Computed values

Formula, Space group, Functional, Result
rhombohedral Mg₂Pb₃S₅, R3̄m, PBEsol, "unit cell volume (hexagonal axes, Z = 3) 670.3 Å³"
orthorhombic Ag₂CuGeS₄, Pmn2₁, r²SCAN, conventional cell volume (Z = 2) 331.2 Å³
rhombohedral CdMoTe₂, R3̄m, r2SCAN+rVV10, "volume of the conventional unit cell (hexagonal axes, Z = 6) 613.2 Å³"
monoclinic ZrBrClI₂, C2, HSE06+D3, cell volume V (20 atoms) 765.1 Å³
Rh3In5AlTe, Fmm2, PBEsol, cell volume V 1582 Å³; number of atoms in the cell 80
Na3PO4, I-42m, r²SCAN, unit cell volume 215.9 Å³; number of formula units Z 2; volume per atom 13.49 Å³
Ca2TiPt7As2P, I-4m2, r²SCAN, cell volume (Z = 2) 456.6 Å³
Bi2CdS4, C2/m, BLYP, conventional cell volume 802.5 Å³; number of atoms in the cell 28
MoO2Cl2, Fmm2, r2SCAN+rVV10, cell volume (20 atoms) 417.2 Å³; volume per atom 20.86 Å³
monoclinic Sc₄SeS₃Te₂, Cm, rVV10, cell volume 493.6 Å³; number of atoms in the cell 20
Cu3Ge4O10(OH)2, P-1, r2SCAN+U+rVV10, volume of the conventional unit cell (Z = 2) 473.3 Å³; volume per atom 11.27 Å³
hexagonal iron germanide, -, B3LYP, cell volume V (Z = 3) 97.74 Å³
orthorhombic Y₂O₃ (yttrium oxide), Fddd, r²SCAN, unit cell volume 1299 Å³; number of atoms in the cell 80
rhombohedral BiScO₃ (bismuth scandate), R3m, PBEsol, "unit cell volume (hexagonal axes, Z = 3) 216.8 Å³"
ScZnAg2, P4mm, SevenNet-0 (machine-learned potential), volume of the conventional unit cell (Z = 1) 73.16 Å³
alpha-aluminum fluoride, -, optB88-vdW, "unit cell volume (hexagonal axes, Z = 6) 255.7 Å³"
tetragonal Cs₂NbBr₄I₂, I4/mmm, SOGGA, cell volume V 639.5 Å³; number of formula units Z 2; volume per atom 35.53 Å³
tetragonal Sr₂ZrHfO₆, P4/mmm, PBE, unit cell volume 144.1 Å³; number of formula units Z 1
tetragonal Ra₂AuInO₄, P4/mmm, PBEsol, volume of the conventional unit cell 149.8 Å³; number of atoms in the cell 8
TiMoSi2, Pmmm, LDA, cell volume V 55.23 Å³; number of atoms in the cell 4
Ti3HfC3N, Amm2, AM05, conventional cell volume 165.4 Å³; number of atoms in the cell 16
trigonal Ba₂₄Hf₅MoO₃₆, P3̄, r²SCAN, unit cell volume (Z = 1) 1201 Å³
AuHg, R-3m, r²SCAN, "unit cell volume (hexagonal axes, Z = 3) 118.5 Å³; volume per atom 19.75 Å³"
hexagonal SrPt₂P, P6₂22, r²SCAN, conventional cell volume 238.2 Å³; number of formula units Z 3; volume per atom 19.85 Å³